{"compound": "TaSiAs", "space_group": "P4/nmm", "system": "Sb in dilute solid solution", "method": "r²SCAN", "remark": "it replaces As; with a chemical potential of -0.48 eV for the replaced atom", "heat of solution from its element [eV]": 0.51}
{"compound": "zeta-Mn2N", "system": "Ni in dilute solid solution", "method": "r²SCAN", "remark": "it replaces Mn; with a chemical potential of -0.04 eV for the replaced atom", "heat of solution from its element [eV]": 0.78}
{"compound": "VCr2C", "space_group": "Cmcm", "system": "Ir in dilute solid solution", "method": "r²SCAN", "remark": "it replaces V; with a chemical potential of -1.2 eV for the replaced atom", "heat of solution from its element [eV]": -0.17}
{"compound": "NiSi2", "space_group": "Fm-3m", "system": "dilute La solute", "method": "r²SCAN", "remark": "it replaces Si; with a chemical potential of -0.1 eV for the replaced atom", "heat of solution from its element [eV]": 2.88}
{"compound": "β-Mn-type Mo3Al2C", "system": "Co in dilute solid solution", "method": "r²SCAN", "remark": "it replaces Al; with a chemical potential of -0.44 eV for the replaced atom", "heat of solution from its element [eV]": -0.56}
{"compound": "L1₂-ordered Pt3Ag", "system": "Cu in dilute solid solution", "method": "r²SCAN", "remark": "it replaces Ag; with a chemical potential of -0.16 eV for the replaced atom", "heat of solution from its element [eV]": -0.64}
{"compound": "Mo2N", "space_group": "I41/amd", "system": "dilute Co solute", "method": "r²SCAN", "remark": "it replaces Mo; with a chemical potential of 0.0 eV for the replaced atom", "heat of solution from its element [eV]": 0.70}
{"compound": "CsCl-type RuAl", "system": "Ga in dilute solid solution", "method": "r²SCAN", "remark": "it replaces Al; with a chemical potential of -1.42 eV for the replaced atom", "heat of solution from its element [eV]": -0.70}
{"compound": "Y2BiO2", "space_group": "I4/mmm", "system": "Cu in dilute solid solution", "method": "r²SCAN", "remark": "it replaces Bi; with a chemical potential of -0.93 eV for the replaced atom", "heat of solution from its element [eV]": 1.26}
{"compound": "TaW3", "space_group": "Fm-3m", "system": "dilute Sn solute", "method": "r²SCAN", "remark": "it replaces W; with a chemical potential of -0.03 eV for the replaced atom", "heat of solution from its element [eV]": 1.73}
{"compound": "FeB-type TiSi", "system": "Ru in dilute solid solution", "method": "r²SCAN", "remark": "it replaces Ti; with a chemical potential of -1.54 eV for the replaced atom", "heat of solution from its element [eV]": -0.03}
{"compound": "MnAl6", "space_group": "Cmcm", "system": "Ir in dilute solid solution", "method": "r²SCAN", "remark": "it replaces Mn; with a chemical potential of -0.93 eV for the replaced atom", "heat of solution from its element [eV]": -2.98}